Calculated properties

Task: estimate the r2SCAN meta-GGA result for CaCuZnP2 (calcium copper zinc phosphide) (P3m1).
Answer: cell volume per atom 18.1 Å³ per atom

Task: estimate the r2SCAN meta-GGA result for ordered Na2W0.125Mo0.875O4 (P-43m).
Answer: cell volume per atom 13.3 Å³ per atom

Q: What does r2SCAN meta-GGA give for CaZnPH (P63mc)?
A: The cell volume per atom is 16.6 Å³ per atom.

Q: What does DFT (PBEsol) give for boron subphosphide (R-3m)?
A: The cell volume per atom is 8.7 Å³ per atom.